Simulation summary

r²SCAN predicts that AcFe9Si4 (R-3m) has a unit cell volume (hexagonal axes) of 575.0 Å³ and a number of atoms in the cell of 42.

r²SCAN gives Hf8Zn (I4/mmm) a unit cell volume (18 atoms) of 383.2 Å³ and a volume per atom of 21.29 Å³.

GGA-PBE gives B2 MgAg (Pm-3m) a unit cell volume of 37.68 Å³ and a number of formula units Z of 1.

GGA-PBEsol predicts that W2MoSe9 (P-3m1) has a unit cell volume of 350.9 Å³, a number of atoms in the cell of 12 and a volume per atom of 29.24 Å³.